1. TiCo2Be in Fm-3m: a learned potential, harmonic, on a structure that the potential relaxed and DFT didn't ratio of the lowest phonon gap's upper edge to its lower (1 if there is no gap) by a learned potential 1.04, zero-point energy by a learned potential 53.6 meV per atom, vibrational entropy at 298 K by a learned potential 82.4 J/(mol K)
2. BaNi10 in P-3, element: Ba: a learned potential, harmonic, on a structure that the potential relaxed and DFT didn't ratio of the lowest phonon gap's upper edge to its lower (1 if there is no gap) by a learned potential 1, zero-point energy by a learned potential 35.4 meV per atom, vibrational entropy at 298 K by a learned potential 334 J/(mol K), mean frequency of Ba's vibrations by a learned potential 62 cm⁻¹
3. Zr3CO4 in P2_1/m: PET-MAD, harmonic, on a structure that the potential relaxed and DFT didn't ratio of the lowest phonon gap's upper edge to its lower (1 if there is no gap) by a learned potential 1, zero-point energy by a learned potential 68.6 meV per atom, vibrational entropy at 298 K by a learned potential 140.8 J/(mol K)
4. SrY2NiO5 in P4/mbm: PET-MAD, harmonic, on a structure that the potential relaxed and DFT didn't ratio of the lowest phonon gap's upper edge to its lower (1 if there is no gap) by a learned potential 1.1, zero-point energy by a learned potential 55.5 meV per atom, vibrational entropy at 298 K by a learned potential 205.2 J/(mol K)